compound & symmetry & system & theory & remark & result \\
\hline
C₄H₁₂N₂NiO₆S₂ & P2₁/c & - & r²SCAN+rVV10 & - & modulus of rigidity 14.2 GPa; E 35.5 GPa; Poisson's ratio 0.25; ρ_calc 2.19 g/cm^3; K 22.2 GPa; elastic anisotropy index Aᵁ 1.2 \\
Rh₂CuGa & Fm3̄m & - & DFT (PBEsol) & - & E_f -0.37 eV atom⁻¹ \\
Pd2AgSb & Fm-3m & - & MACE-MPA-0 (machine-learned potential) & without LO-TO splitting & top zone-centre optical mode 130 cm-1 \\
Y3Pt12Sn & P4/mmm & - & r2SCAN meta-GGA & - & second-order elastic constant C11 264 GPa; second-order elastic constant C12 155 GPa; second-order elastic constant C13 160 GPa; second-order elastic constant C33 265 GPa; second-order elastic constant C44 88.7 GPa; second-order elastic constant C66 85.3 GPa \\
Hf2Ti2Nb3 & R-3m & - & r2SCAN meta-GGA & - & Vzz at the Hf nucleus -2.67 ×10²¹ V/m²; Hf-site field-gradient asymmetry parameter 0.00; Hf quadrupolar coupling constant CQ (absolute value) 217 MHz; highest pure quadrupole resonance frequency of hafnium 46.5 MHz; Vzz at the Ti nucleus -0.08 ×10²¹ V/m²; Ti-site field-gradient asymmetry parameter 0.00 \\
LaGa₃(BO₃)₄ & R32 & at 600 K & r2SCAN meta-GGA & - & median mean free path Λ of thermal energy carriers 5.2 nm; κ-weighted median phonon speed 2.7 km s⁻¹; median heat-carrier lifetime 2.0 ps \\
NiCo₂O₆ & Cmce & - & r²SCAN+U+rVV10 and HSE06 & has imaginary modes & optical dielectric constant 8.31; index of refraction 2.88; birefringence 1.510; reflectance in the transparent region below the gap 0.235; electronic polarizability αe 15.1 Å³ per formula unit; max. polar LO freq. 726 cm-1 \\
TaNb₂AlB₈ & P6/mmm & C incorporated on the B sublattice (CB) (site 2 of 2), 1 in 32 & HSE06 hybrid DFT & - & energy of substitution 2.05 eV \\